{"compound": "La11In6Ge4", "space_group": "I4/mmm", "method": "r²SCAN", "convex hull distance ΔE_hull [meV per atom]": 9, "cohesive energy Ec [eV/atom]": 4.28, "DOS(EF) [per eV per atom]": 0.63, "γ_band [mJ/(mol K²)]": 31.1, "crystallographic density Dx [g/cm^3]": 6.54}
{"compound": "LaCoAl4", "space_group": "Pmma", "method": "r²SCAN", "convex hull distance ΔE_hull [meV per atom]": 0.0, "cohesive energy Ec [eV/atom]": 4.34, "DOS(EF) [per eV per atom]": 0.20, "γ_band [mJ/(mol K²)]": 2.82, "crystallographic density Dx [g/cm^3]": 4.68, "expt.": "density = 4.61 g/cm³ (orthorhombic)"}
{"compound": "CeRuAsH", "space_group": "P4/nmm", "method": "r²SCAN", "convex hull distance ΔE_hull [meV per atom]": 22, "cohesive energy Ec [eV/atom]": 4.75, "DOS(EF) [per eV per atom]": 0.72, "γ_band [mJ/(mol K²)]": 6.80, "crystallographic density Dx [g/cm^3]": 8.05}
{"compound": "Ni2N (dinickel nitride)", "space_group": "P4/mmm", "method": "r²SCAN", "convex hull distance ΔE_hull [meV per atom]": 95, "cohesive energy Ec [eV/atom]": 4.61, "DOS(EF) [per eV per atom]": 0.66, "γ_band [mJ/(mol K²)]": 4.71, "crystallographic density Dx [g/cm^3]": 7.79}
{"compound": "ordered Cs0.5Rb0.5Bi", "space_group": "P212121", "method": "r2SCAN, harmonic", "edge wavenumber ratio ν_high/ν_low for the first gap in the r2SCAN lattice vibration spectrum (1 in the absence of a gap)": 1.15, "zero-point energy (ZPE) calculated with r2SCAN [meV per atom]": 10.8, "r2SCAN vibrational entropy at 298 K [J/(mol K)]": 120.2}
{"compound": "CaCu9Sn4", "space_group": "I4/mcm", "method": "r²SCAN", "convex hull distance ΔE_hull [meV per atom]": 0.0, "cohesive energy Ec [eV/atom]": 3.70, "DOS(EF) [per eV per atom]": 0.19, "γ_band [mJ/(mol K²)]": 6.3, "crystallographic density Dx [g/cm^3]": 7.95, "ΔEf with SOC [eV/atom]": -0.119}
{"compound": "YPd4GaAl2", "space_group": "R-3m", "method": "r²SCAN", "convex hull distance ΔE_hull [meV per atom]": 98, "cohesive energy Ec [eV/atom]": 4.64, "DOS(EF) [per eV per atom]": 0.32, "γ_band [mJ/(mol K²)]": 6.08, "crystallographic density Dx [g/cm^3]": 7.89}
{"compound": "Fe4Ir2AlSi", "space_group": "P-4m2", "method": "r²SCAN", "convex hull distance ΔE_hull [meV per atom]": 54, "cohesive energy Ec [eV/atom]": 5.55, "DOS(EF) [per eV per atom]": 0.52, "γ_band [mJ/(mol K²)]": 9.68, "crystallographic density Dx [g/cm^3]": 11.01, "ΔEf with SOC [eV/atom]": -0.402}
{"compound": "ordered Sr0.5Ca0.5S", "space_group": "R-3m", "method": "PET-OMAD-S (machine-learned potential)", "frequency of the lowest Γ-point optical mode (negative values denote imaginary frequencies) [cm⁻¹]": 129.2, "average linear thermal expansion coefficient at room temperature [ppm/K]": 12.23, "linear thermal expansion coefficient perpendicular to the c axis at room temperature [ppm/K]": 12.18, "CTE ∥ c at room temperature [ppm/K]": 12.33, "mean Gruneisen parameter ⟨γ⟩ (300 K)": 1.283, "constant-pressure heat capacity at room temperature [J/(mol K)]": 47.46}
{"compound": "HfTiN", "space_group": "Cmmm", "method": "r²SCAN", "convex hull distance ΔE_hull [meV per atom]": 19, "cohesive energy Ec [eV/atom]": 6.67, "DOS(EF) [per eV per atom]": 0.42, "γ_band [mJ/(mol K²)]": 2.97, "crystallographic density Dx [g/cm^3]": 9.64, "ΔEf with SOC [eV/atom]": -1.394}
{"compound": "Pm2Ni3OsGe4", "space_group": "P-4m2", "method": "r²SCAN", "remark": "4f levels left out", "convex hull distance ΔE_hull [meV per atom]": 14, "DOS(EF) [per eV per atom]": 0.35, "γ_band [mJ/(mol K²)]": 8.4, "crystallographic density Dx [g/cm^3]": 9.44, "ΔEf with SOC [eV/atom]": -0.664}
{"compound": "NaCu2CoF6", "space_group": "P1", "method": "r2SCAN+U", "convex hull distance ΔE_hull [meV per atom]": 85, "DOS(EF) [per eV per atom]": 0.27, "γ_band [mJ/(mol K²)]": 6.3, "crystallographic density Dx [g/cm^3]": 4.43}
{"compound": "dhcp copper (Cu)", "method": "r²SCAN", "convex hull distance ΔE_hull [meV per atom]": 4, "cohesive energy Ec [eV/atom]": 3.89, "DOS(EF) [per eV per atom]": 0.30, "γ_band [mJ/(mol K²)]": 0.70, "crystallographic density Dx [g/cm^3]": 9.22, "expt.": "Cu (Fm-3m): Sommerfeld coefficient = 0.7 mJ/(mol K²) (low temperature); Cu (cubic, Fm-3m): density = 8.93 g/cm³ (298 K); Cu (fcc, Fm-3m): cohesive energy = 3.49 eV per atom"}
{"compound": "LiNdP4N8", "space_group": "Pnma", "method": "r²SCAN", "phonon contribution to the entropy (T = 50 K) [J/(mol K)]": 7, "phonon contribution to the entropy (T = 100 K) [J/(mol K)]": 32, "phonon contribution to the entropy (T = 200 K) [J/(mol K)]": 97, "phonon contribution to the entropy (T = 298 K) [J/(mol K)]": 164, "phonon contribution to the entropy (T = 600 K) [J/(mol K)]": 336, "phonon contribution to the entropy (T = 1000 K) [J/(mol K)]": 494}
{"compound": "NiOCl", "space_group": "Pmmn", "method": "r2SCAN+U+rVV10", "convex hull distance ΔE_hull [meV per atom]": 154, "DOS(EF) [per eV per atom]": 0.34, "γ_band [mJ/(mol K²)]": 2.43, "crystallographic density Dx [g/cm^3]": 4.14}
{"compound": "hexagonal close-packed rhodium (Rh)", "method": "r²SCAN", "convex hull distance ΔE_hull [meV per atom]": 46, "cohesive energy Ec [eV/atom]": 5.39, "DOS(EF) [per eV per atom]": 1.57, "γ_band [mJ/(mol K²)]": 3.70, "crystallographic density Dx [g/cm^3]": 12.42, "expt.": "Rh (Fm-3m): cohesive energy = 556 kJ/mol (enthalpy of atomization); Rh (ccp, Fm-3m): density = 12.41 g/cm³ (293 K); Rh (fcc, Fm-3m): Sommerfeld coefficient = 4.9 mJ/(mol K²)"}
{"compound": "LaRu2Ga2", "space_group": "I4/mmm", "method": "r²SCAN", "convex hull distance ΔE_hull [meV per atom]": 84, "cohesive energy Ec [eV/atom]": 4.87, "DOS(EF) [per eV per atom]": 0.96, "γ_band [mJ/(mol K²)]": 11.25, "crystallographic density Dx [g/cm^3]": 8.39}
{"compound": "YbAuSb", "space_group": "P63mc", "method": "r²SCAN", "phonon contribution to the entropy (T = 50 K) [J/(mol K)]": 36.3, "phonon contribution to the entropy (T = 100 K) [J/(mol K)]": 75.6, "phonon contribution to the entropy (T = 200 K) [J/(mol K)]": 123.3, "phonon contribution to the entropy (T = 298 K) [J/(mol K)]": 152.4, "phonon contribution to the entropy (T = 600 K) [J/(mol K)]": 204.3, "phonon contribution to the entropy (T = 1000 K) [J/(mol K)]": 242.4}
{"compound": "RhRuF6", "space_group": "R-3", "method": "r²SCAN", "phonon contribution to the entropy (T = 50 K) [J/(mol K)]": 9.6, "phonon contribution to the entropy (T = 100 K) [J/(mol K)]": 39.2, "phonon contribution to the entropy (T = 200 K) [J/(mol K)]": 106.4, "phonon contribution to the entropy (T = 298 K) [J/(mol K)]": 164.8, "phonon contribution to the entropy (T = 600 K) [J/(mol K)]": 288.0, "phonon contribution to the entropy (T = 1000 K) [J/(mol K)]": 386.4}
{"compound": "NbV3Se8", "space_group": "Imm2", "method": "PBEsol+DMFT", "γ [mJ/(mol K²)]": 67.07}
{"compound": "Pt2VSe3", "space_group": "P21/m", "method": "r2SCAN+rVV10", "convex hull distance ΔE_hull [meV per atom]": 258, "cohesive energy Ec [eV/atom]": 4.59, "DOS(EF) [per eV per atom]": 0.48, "γ_band [mJ/(mol K²)]": 6.78, "crystallographic density Dx [g/cm^3]": 9.00, "ΔEf with SOC [eV/atom]": -0.364}
{"compound": "IrCo2", "space_group": "C2/m", "system": "(100)-oriented surface, 8.9 Å thick", "method": "PBEsol+DMFT", "γ [mJ/(mol K²)]": 54.24}
{"compound": "Sr2Fe2BiSbN", "space_group": "Cm", "system": "on the lattice of Sr2Fe2BiAsN", "method": "PBEsol+DMFT", "γ [mJ/(mol K²)]": 21.840}
{"compound": "Sr2AgSb", "space_group": "Amm2", "method": "r2SCAN+rVV10", "convex hull distance ΔE_hull [meV per atom]": 101, "cohesive energy Ec [eV/atom]": 3.25, "DOS(EF) [per eV per atom]": 0.13, "γ_band [mJ/(mol K²)]": 1.20, "crystallographic density Dx [g/cm^3]": 5.19, "ΔEf with SOC [eV/atom]": -0.786}
{"compound": "ZrV3O9", "space_group": "Cc", "method": "r2SCAN+U", "phonon contribution to the entropy (T = 50 K) [J/(mol K)]": 31, "phonon contribution to the entropy (T = 100 K) [J/(mol K)]": 84, "phonon contribution to the entropy (T = 200 K) [J/(mol K)]": 191, "phonon contribution to the entropy (T = 298 K) [J/(mol K)]": 278, "phonon contribution to the entropy (T = 600 K) [J/(mol K)]": 467, "phonon contribution to the entropy (T = 1000 K) [J/(mol K)]": 623}
{"compound": "WNi3", "space_group": "R-3m", "method": "PBEsol+DMFT", "γ [mJ/(mol K²)]": 30.116}
{"compound": "ZrPd2Ag", "space_group": "I4/mmm", "method": "PBEsol+DMFT", "γ [mJ/(mol K²)]": 3.884}
{"compound": "RhCuAl2", "space_group": "P4/mmm", "method": "PBEsol+DMFT", "γ [mJ/(mol K²)]": 2.856}
{"compound": "SrO3", "space_group": "Aea2", "method": "r2SCAN, harmonic, at constant volume", "harmonic heat capacity CV at 298 K (r2SCAN) [J/(mol K)]": 78.4}
{"compound": "TiRhSn", "space_group": "P63/mmc", "method": "r²SCAN", "convex hull distance ΔE_hull [meV per atom]": 74, "cohesive energy Ec [eV/atom]": 5.09, "DOS(EF) [per eV per atom]": 0.49, "γ_band [mJ/(mol K²)]": 3.45, "crystallographic density Dx [g/cm^3]": 8.88, "ΔEf with SOC [eV/atom]": -0.625}
{"compound": "BaAu2InSn", "space_group": "I-4m2", "method": "r²SCAN", "convex hull distance ΔE_hull [meV per atom]": 29, "cohesive energy Ec [eV/atom]": 3.54, "DOS(EF) [per eV per atom]": 0.45, "γ_band [mJ/(mol K²)]": 5.35, "crystallographic density Dx [g/cm^3]": 9.67, "ΔEf with SOC [eV/atom]": -0.635}
{"compound": "Pt4NiHg", "space_group": "P4/mmm", "method": "PBEsol+DMFT", "γ [mJ/(mol K²)]": 28.272}